First-principles data

tetragonal Hf3O6Sr [No. 123] was studied in r2SCAN+rVV10, where its cell volume equals 135.1 Å³ and its number of formula units Z equals 1. Within r2SCAN+U, β-Sr2CrO4 [Pna21] is found to have a volume of the unit cell of 823.8 Å³ and a number of formula units Z of 8. Within HSE06, hexagonal Ba2NiPdSb2 [No. 187] is found to have a conventional cell volume (6 atoms) of 175.1 Å³. Within r²SCAN, half-Heusler NiPbTi is found to have a cell volume of 216.1 Å³ and a number of formula units Z of 4. tetragonal Ge9Sn [No. 82] was studied in r2SCAN+rVV10, where its cell volume (20 atoms) equals 473.4 Å³. monoclinic La5O12Ta2 [No. 12] was studied in r²SCAN, where its volume of the unit cell equals 594.3 Å³ and its number of formula units Z equals 2. hexagonal CoCu3 [No. 194] was studied in r²SCAN, where its unit cell volume equals 92.06 Å³ and its number of atoms in the cell equals 8. Within PET-OMAD-S (machine-learned potential), orthorhombic Ge2PdPt [No. 31] is found to have a cell volume (Z = 2) of 127.9 Å³. Within r²SCAN, Ni3Sn-type CdMg3 is found to have a cell volume of 170.2 Å³, a number of formula units Z of 2 and a volume per atom of 21.27 Å³. rhombohedral Ca3O6W [No. 148] was studied in HSE06, where its unit-cell volume (hexagonal axes, 60 atoms) equals 833.4 Å³. Within r²SCAN, orthorhombic In5Pt2Sc4 [No. 55] is found to have a volume of the unit cell (Z = 2) of 466.4 Å³ and a volume per atom of 21.20 Å³. ZnBeTe2 [R3m] was studied in HSE06+D3, where its unit cell volume (hexagonal axes, Z = 3) equals 292.2 Å³ and its volume per atom equals 24.35 Å³. Within HSE06+D3, triclinic C5H9NSe3S [No. 1] is found to have a volume of the unit cell of 258.0 Å³ and a number of formula units Z of 1. Within GGA-PBE, orthorhombic HfN4Ti2Zr [No. 22] is found to have a cell volume V of 347.8 Å³ and a number of formula units Z of 4. monoclinic C5H5ClIN [No. 11] was studied in r2SCAN+D3(BJ)-ATM, where its cell volume equals 366.4 Å³, its number of atoms in the cell equals 26 and its volume per atom equals 14.09 Å³. orthorhombic Al2Cu [No. 70] was studied in r²SCAN, where its volume of the conventional unit cell equals 694.1 Å³ and its number of formula units Z equals 16. Within rSCAN, CrB-type NbB [Cmcm] is found to have a unit cell volume of 91.07 Å³ and a number of formula units Z of 4. Within r²SCAN, tetragonal Cd2Cl7K3 [No. 139] is found to have a volume of the unit cell of 696.2 Å³ and a number of atoms in the cell of 24. Within r²SCAN, tetragonal NbPd6Sn [No. 123] is found to have a volume of the unit cell (Z = 1) of 125.3 Å³. Within HSE06, orthorhombic Mo4NbW [No. 65] is found to have a volume of the unit cell of 189.7 Å³ and a number of formula units Z of 2. rhombohedral Cd3In [No. 166] was studied in GGA-PBE, where its volume of the unit cell (hexagonal axes, Z = 3) equals 289.6 Å³. Within r²SCAN, monoclinic AsCdK4P [No. 8] is found to have a unit cell volume (Z = 2) of 470.7 Å³. hexagonal SnTi [No. 194] was studied in MACE-MPA-0 (machine-learned potential), where its unit cell volume equals 106.0 Å³ and its number of formula units Z equals 2. tetragonal AsBa2BiEu2O [No. 107] was studied in r2SCAN+rVV10, where its unit cell volume equals 425.7 Å³ and its number of formula units Z equals 2. rhombohedral Ge3Pb2Sn3 [No. 160] was studied in r²SCAN, where its volume of the unit cell (hexagonal axes, 24 atoms) equals 768.4 Å³ and its volume per atom equals 32.02 Å³. rhombohedral Bi2HgPo4 [No. 166] was studied in optB86b-vdW, where its conventional cell volume (hexagonal axes, Z = 3) equals 729.8 Å³. Pd [Im-3m] was studied in vdW-DF2, where its unit cell volume equals 34.54 Å³ and its number of atoms in the cell equals 2. Within r2SCAN+rVV10, cubic Bi2NSSr6 [No. 225] is found to have a volume of the unit cell of 1270 Å³ and a number of formula units Z of 4. Within LDA, tetragonal BIn2P3 [No. 119] is found to have a cell volume V (12 atoms) of 235.8 Å³. monoclinic Dy2NiO6Ru [No. 14] was studied in PBE+U, where its cell volume equals 230.4 Å³, its number of formula units Z equals 2 and its volume per atom equals 11.52 Å³. Within GGA-PBE, alpha-CsSnI3 [Pm-3m] is found to have a volume of the unit cell of 250.6 Å³, a number of atoms in the cell of 5 and a volume per atom of 50.12 Å³. Within r²SCAN, tetragonal Cr3La [No. 139] is found to have a cell volume V of 1646 Å³ and a number of atoms in the cell of 80.